CrIn2SbO8 (space group Cmmm), on the lattice of MoIn2SbO8 / PBEsol+DMFT / coefficient of the T-linear term in the electronic heat capacity: 56.54 mJ/(mol K²)
CrMn2Pt (space group P4/mmm) / PBEsol+DMFT / coefficient of the T-linear term in the electronic heat capacity: 38.456 mJ/(mol K²)